We ran r2SCAN on rhombohedral La₂Ni₃Rh (space group R3̄m) and found that its density of electronic states at εF is 0.67 per eV per atom. We ran r2SCAN on tetragonal U₂Co₂Sn (space group P4/mbm) and found that its density of electronic states at εF is 1.01 per eV per atom. When Zr6PtSn2 (space group P-62m) is calculated with r2SCAN, the density of electronic states at εF is 0.78 per eV per atom. We ran r2SCAN on monoclinic HfZr₂Fe₂Pd₂As₄ (space group Pm) and found that its density of electronic states at εF is 0.17 per eV per atom. We ran r2SCAN on CaTiRh (space group P4/nmm) and found that its density of electronic states at εF is 1.20 per eV per atom. We ran r2SCAN on tetragonal FeSnOS (space group P4/nmm) and found that its density of electronic states at εF is 0.24 per eV per atom. We ran r²SCAN+rVV10 on monoclinic Ca₆As₂PS (space group P2₁/c) and found that its density of electronic states at εF is 0.16 per eV per atom. When DyRu2Si2 (space group I4/mmm) is calculated with r2SCAN, the density of electronic states at εF is 0.42 per eV per atom. We ran r2SCAN on cubic Nb₆WIn (space group Pm3̄) and found that its density of electronic states at εF is 0.63 per eV per atom. We ran r2SCAN on FeNi (space group I41/amd) and found that its density of electronic states at εF is 0.83 per eV per atom. We ran r2SCAN on tetragonal YZr₂Zn₃ (space group P4/mmm) and found that its density of electronic states at εF is 0.58 per eV per atom. When orthorhombic GdFeC₂ (space group Amm2) is calculated with r2SCAN, the density of electronic states at εF is 0.091 per eV per atom. When orthorhombic Zr₄RuPd (space group Cmmm) is calculated with r2SCAN, the density of electronic states at εF is 0.73 per eV per atom. We ran r2SCAN on Nb4CuC2S (space group P-6m2) and found that its density of electronic states at εF is 0.27 per eV per atom. When orthorhombic TiFeAl (space group Cmcm) is calculated with r2SCAN, the density of electronic states at εF is 0.61 per eV per atom. We ran r2SCAN on orthorhombic Ca₃Pd₃Ga₂ (space group Cmcm) and found that its density of electronic states at εF is 0.51 per eV per atom.